## C8H10K2N2Zn (C2/c)
r²SCAN+rVV10 results
N 2p orbital occupancy per atom: 4.4
occupied N 2p band centre relative to the VBM: -3.91 eV
H 1s orbital occupancy per atom: 0.5
occupied H 1s band centre relative to the VBM: -6.39 eV

## rhombohedral Zn3In2Se6 (R3)
r²SCAN+rVV10 and r²SCAN results
position of the strongest Raman peak: 133 cm⁻¹
strongest Raman peak area as % of total spectral area: 30
differential Raman cross section per unit volume of the strongest line: 2000 ×10⁻⁹ per cm per sr
summed Raman efficiency ΣS_i (all peaks): 6500 ×10⁻⁹ per cm per sr
average high-frequency dielectric constant ε∞: 6.70

## Mn9TiO20 (C2/m)
r²SCAN+U results
⟨q_Bader⟩(Mn): 1.98 e
⟨q_Bader⟩(Ti): 2.37 e
⟨q_Bader⟩(O): -1.01 e

## tetragonal Li2PbSnS2Se2 (P-421m)
DFT (r2SCAN) results
mean atomic volume: 25.2 A^3/atom

## hexagonal LaPtAs (P63/mmc)
DFT (r2SCAN) results
N(EF) with SOC: 0.20 per eV per atom

## orthorhombic W2Ir5Pd (Amm2)
DFT (r2SCAN) results
N(EF) with SOC: 0.58 per eV per atom

## orthorhombic BaSi6N8O (Imm2), -1.2% biaxial strain parallel to (001)
DFT (r2SCAN) results
lowest q = 0 optical phonon frequency ν_opt (minus sign if imaginary): 78.28 cm⁻¹
mean clamped-ion dielectric constant: 3.972
long-wavelength refractive index n∞ averaged over polarisation directions: 1.993

## orthorhombic Pd3BiP (Imma)
DFT (r2SCAN) results
nearest-neighbour bond length d(Pd–P): 2.34 Å
nearest-neighbour bond length d(Pd–Bi): 2.92 Å

## tetragonal AgGaI4 (I-4)
DFT (r2SCAN) results
net spin moment: 0.00 μ_B/atom

## TlCaP3O9 (P-6c2)
DFT (r2SCAN) results
mn* parallel to the (001) plane: 1.3 m0
effective mass of electrons along the crystallographic c axis: 0.56 m0

## rhombohedral MgGeS2 (R-3m)
AM05 results
lowest q = 0 optical phonon frequency ν_opt (minus sign if imaginary): 77.19 cm⁻¹

## ilmenite-type sodium manganese trichloride, at 300 kelvin
r²SCAN+U results
cubic-to-harmonic force ratio in percent at classical thermal displacements: 27
4ph percentage of the scattering rate of heat-carrying modes: 11
tunnelling contribution as a percentage of thermal conductivity: 22